Computed values

HSE run on ZrCdGa2 [P4/mmm] finished: elastic stiffness c33 = 190.0 GPa, elastic stiffness c44 = 47.31 GPa, polycrystalline Poisson's ratio ν (Hill average) = 0.265, isotropic aggregate VP = 4.736 km s⁻¹, S-wave velocity of the polycrystalline material = 2.679 km s⁻¹, Debye temperature (elastic) = 336.6 K